CaRu2S4O2 [C2] by PBEsol+DMFT => electronic heat capacity coefficient 12.915 mJ/(mol K²)
CuAl3 [P42/n] by r2SCAN meta-GGA => ΔE_hull 65 meV atom⁻¹, E_coh 3.76 eV atom⁻¹, total DOS at the Fermi energy 0.31 per eV per atom, band-structure Sommerfeld coefficient γ_band 2.92 mJ/(mol K²), theoretical density 4.02 g/cc
CaCl2 (calcium chloride) [Pbcn] by r2SCAN meta-GGA => lowest Γ-point phonon frequency excluding acoustic modes (imaginary reported as negative) 51.54 cm-1, overall Grueneisen parameter (T = 300 K) 0.889, C_p(300 K) 71.40 J/(mol K), standard entropy at 298.15 K 107.28 J/(mol K) [experimental value: CaCl2 (Pnnm): heat capacity = 72.59 J/(mol K), standard entropy = 105 J/(mol K) (298 K)]
tetragonal thallium monosulfide (TlS) [I4/mcm] by r²SCAN+rVV10 => constant-volume heat capacity (Cv, 50 K) 24.6 J/(mol K), constant-volume heat capacity (Cv, 100 K) 36.4 J/(mol K), constant-volume heat capacity (Cv, 200 K) 45.2 J/(mol K), constant-volume heat capacity (Cv, 298 K) 47.6 J/(mol K), constant-volume heat capacity (Cv, 600 K) 49.2 J/(mol K), constant-volume heat capacity (Cv, 1000 K) 49.6 J/(mol K)
PdWS2Se2 [C2/m] by PBEsol+DMFT => electronic heat capacity coefficient 7.644 mJ/(mol K²)
Ba3Al2Si2 [Immm] by r2SCAN meta-GGA => ΔE_hull 0.0 meV atom⁻¹, E_coh 3.69 eV atom⁻¹, total DOS at the Fermi energy 0.39 per eV per atom, band-structure Sommerfeld coefficient γ_band 6.44 mJ/(mol K²), theoretical density 3.91 g/cc
Ti2Co2RhIrSi2 [P-4m2] by r2SCAN meta-GGA => ΔE_hull 44 meV atom⁻¹, E_coh 5.88 eV atom⁻¹, total DOS at the Fermi energy 0.03 per eV per atom, band-structure Sommerfeld coefficient γ_band 0.64 mJ/(mol K²), theoretical density 9.04 g/cc, heat of formation with spin-orbit effects included -0.783 eV atom⁻¹
BaCuSb [P63/mmc] by r²SCAN+rVV10 => ΔE_hull 0.0 meV atom⁻¹, E_coh 3.89 eV atom⁻¹, total DOS at the Fermi energy 0.06 per eV per atom, band-structure Sommerfeld coefficient γ_band 0.42 mJ/(mol K²), theoretical density 6.22 g/cc, heat of formation with spin-orbit effects included -0.838 eV atom⁻¹
Yb5Re2O12 [C2/m] by r2SCAN meta-GGA => ΔE_hull 0.0 meV atom⁻¹, E_coh 6.04 eV atom⁻¹, total DOS at the Fermi energy 0.56 per eV per atom, band-structure Sommerfeld coefficient γ_band 24.9 mJ/(mol K²), theoretical density 9.81 g/cc, heat of formation with spin-orbit effects included -2.945 eV atom⁻¹
Y2AuGa [P21/m] by r2SCAN meta-GGA => ΔE_hull 31 meV atom⁻¹, E_coh 4.46 eV atom⁻¹, total DOS at the Fermi energy 0.37 per eV per atom, band-structure Sommerfeld coefficient γ_band 3.52 mJ/(mol K²), theoretical density 7.71 g/cc, heat of formation with spin-orbit effects included -0.852 eV atom⁻¹
Ag12ZnAl3 [P4/mmm] by r2SCAN meta-GGA => ΔE_hull 43 meV atom⁻¹, E_coh 2.94 eV atom⁻¹, total DOS at the Fermi energy 0.29 per eV per atom, band-structure Sommerfeld coefficient γ_band 10.9 mJ/(mol K²), theoretical density 9.00 g/cc
BaSrRhO4 [I4mm] by r2SCAN meta-GGA => ΔE_hull 32 meV atom⁻¹, E_coh 5.12 eV atom⁻¹, total DOS at the Fermi energy 0.34 per eV per atom, band-structure Sommerfeld coefficient γ_band 5.67 mJ/(mol K²), theoretical density 6.43 g/cc
Sc2ZrSnC [P4/mmm] by r2SCAN meta-GGA => ΔE_hull 57 meV atom⁻¹, E_coh 5.73 eV atom⁻¹, total DOS at the Fermi energy 0.52 per eV per atom, band-structure Sommerfeld coefficient γ_band 6.10 mJ/(mol K²), theoretical density 5.57 g/cc, heat of formation with spin-orbit effects included -0.805 eV atom⁻¹
Mo2Rh [I4/mmm] by r2SCAN meta-GGA => ΔE_hull 83 meV atom⁻¹, E_coh 5.61 eV atom⁻¹, total DOS at the Fermi energy 0.42 per eV per atom, band-structure Sommerfeld coefficient γ_band 2.94 mJ/(mol K²), theoretical density 10.91 g/cc
Ti5NbZn4 [P4/mmm] by r2SCAN meta-GGA => ΔE_hull 38 meV atom⁻¹, E_coh 3.75 eV atom⁻¹, total DOS at the Fermi energy 0.52 per eV per atom, band-structure Sommerfeld coefficient γ_band 12.3 mJ/(mol K²), theoretical density 6.20 g/cc
ordered Hf0.5Zr0.5Pd [Pmc21] by r2SCAN meta-GGA => ΔE_hull 16 meV atom⁻¹, E_coh 5.73 eV atom⁻¹, total DOS at the Fermi energy 0.73 per eV per atom, band-structure Sommerfeld coefficient γ_band 3.42 mJ/(mol K²), theoretical density 10.69 g/cc, heat of formation with spin-orbit effects included -0.667 eV atom⁻¹